First-principles data

## Lu2HfN3 in P-3m1
DFT (PBEsol) results
unit-cell volume: 74.01 Å³
number of atoms in the cell: 6

## ZnKAs in P63/mmc, No. 194
DFT (PBEsol) results
unit-cell volume (Z = 2): 155.0 Å³

## AlIrZrMg in F-43m, No. 216
DFT (PBEsol) results
unit-cell volume (Z = 4): 261.5 Å³

## ZnO in R3m, No. 160
DFT (PBEsol) results
unit-cell volume (hexagonal axes, Z = 9): 212.1 Å³

## In2Te3 in I41md, No. 109
vdW-DF2 results
unit-cell volume (Z = 4): 932.1 Å³

## Au2SrS2 in I41/amd, No. 141
r2SCAN+rVV10 results
unit-cell volume: 474.6 Å³
number of atoms in the cell: 20
volume per atom: 23.73 Å³

## Lu2Ba2S5 in Ima2, No. 46
DFT (PBEsol) results
unit-cell volume: 1021 Å³
number of formula units Z: 4

## LaYO2(O2) in Cm
r2SCAN meta-GGA results
unit-cell volume (Z = 2): 170.2 Å³
volume per atom: 14.18 Å³

## W3Ta2OsGa2Mg2Sr4Ba6O30 in Immm, No. 71
r2SCAN+U results
unit-cell volume (Z = 2): 1290 Å³

## Sc3Pt2Rb3S10 in Cm, No. 8
r2SCAN meta-GGA results
unit-cell volume (Z = 2): 915.8 Å³

## TaLaMgBaO6 in F-43m, No. 216
HSE06 hybrid DFT results
unit-cell volume (40 atoms): 518.6 Å³
volume per atom: 12.97 Å³

## Be2Zn2STe3 in Pmm2
MACE-MPA-0 (machine-learned potential) results
unit-cell volume: 191.2 Å³
number of formula units Z: 1
volume per atom: 23.90 Å³